Computed values

When C$_{12}$H$_{14}$N$_2$O$_2$S (space group P2$_1$, no. 4) is calculated with r²SCAN+rVV10, the nearest-neighbour bond length d(C–S) is 1.69 Å.